Simulation summary

We ran r²SCAN with HSE06 band edges on Mg_Na in NaLaGa4S8 (Fddd) (in the growth environment that most promotes this defect) and found that its formation energy with the Fermi level at midgap is 0.60 eV.
When v_Ge in Be2Ge2As3P (C2) (in the growth environment that most promotes this defect) is calculated with r²SCAN with HSE06 band edges (remark: further charges may be stable), the formation energy with the Fermi level at midgap is 1.97 eV.
We ran r²SCAN+rVV10 with HSE06 band edges on Si_Al in Sr2YAlTe5 (Cmc21) (in the growth environment that most promotes this defect) and found that its formation energy with the Fermi level at midgap is 0.59 eV.
When Cl_O in BaNiO2 (Cmcm) (in the growth environment that most promotes this defect) is calculated with r²SCAN with HSE06 band edges, the formation energy with the Fermi level at midgap is 2.60 eV.
When Se_i in defect chalcopyrite HgAl2Se4 (I-4) (in the growth environment that most promotes this defect) is calculated with r²SCAN with HSE06 band edges, the formation energy with the Fermi level at midgap is 1.91 eV.
When S_Se in RuMo2Se4 (P-1) (2i site at (0.37, 0.63, 0.27), under the growth conditions most favorable for the defect) is calculated with r²SCAN with HSE06 band edges, the formation energy with the Fermi level at midgap is 0.04 eV.
When O vacancy in PrOBr (P4/nmm) (in the growth that favours it most) is calculated with r²SCAN+rVV10 with HSE06 band edges (remark: further charges may be stable), the formation energy with the Fermi level at midgap is -0.90 eV.
When C_P in BaMg2P2 (P-3m1) (in the growth environment that most promotes this defect) is calculated with r²SCAN+rVV10 with HSE06 band edges, the formation energy with the Fermi level at midgap is 2.39 eV.
When N_S in Tl3Cu3Ta2S8 (C2) (growth environment most conducive to this defect, lattice site 4c (0.17, 1.0, 0.93)) is calculated with r²SCAN+rVV10 with HSE06 band edges (remark: further charges may be stable), the formation energy with the Fermi level at midgap is 1.89 eV.
When v_Sr in double perovskite Sr2InTaO6 (in the growth environment that most promotes this defect) is calculated with r²SCAN with HSE06 band edges, the formation energy with the Fermi level at midgap is 0.36 eV.
We ran r²SCAN with HSE06 band edges on Ca_i in CaP2O6 (Cc) (in the growth environment that most promotes this defect) (remark: further charges may be stable) and found that its formation energy with the Fermi level at midgap is 3.82 eV.
We ran r²SCAN+rVV10 with HSE06 band edges on Hg_Cd in ordered Hg0.75Cd0.25S (Pmn21) (in the growth environment that most promotes this defect) and found that its formation energy with the Fermi level at midgap is 0.07 eV.